rhombohedral Y2MnIr3 [R-3m, no. 166] was studied in r2SCAN, where its DOS(E_F) equals 0.52 per eV per atom. Within HSE06, a defect pair of a N substitutional and a F interstitial in Ge is found to have a net magnetic moment of the defect with charge 0 of 0 Bohr magnetons. Within r²SCAN + spin-orbit coupling, hole carriers in cubic Sr2CaMoO6 [Fm-3m, no. 225] is found to have a Seebeck coefficient at 900 K and a carrier concentration of 1e+18 cm⁻³ of 852 μV/K, a Seebeck coefficient at 900 K and a carrier concentration of 1e+19 cm⁻³ of 654 μV/K, a Seebeck coefficient at 900 K and a carrier concentration of 1e+20 cm⁻³ of 456 μV/K and a Seebeck coefficient at 900 K and a carrier concentration of 1e+21 cm⁻³ of 257 μV/K. Within r²SCAN+rVV10, the 119Sn Mössbauer spectrum of orthorhombic Ag2MnSnSe4 [Pmn2_1, no. 31] is found to have a Sn IS vs. CaSnO3 or SnO2 of 1.68 mm/s, a Sn Mössbauer ΔE_Q of -0.14 mm/s, a main component V_zz of the EFG tensor at Sn of 1.68 ×10²¹ V/m² and an asymmetry parameter η of the Sn EFG tensor of 0.30.